Calculated properties

## MgV2F12 in #122
PBE+U results
total magnetic moment: 0.00 μB/formula unit

## Li2RhOsO6 in #146
r²SCAN results
total magnetic moment: 0.73 μB/formula unit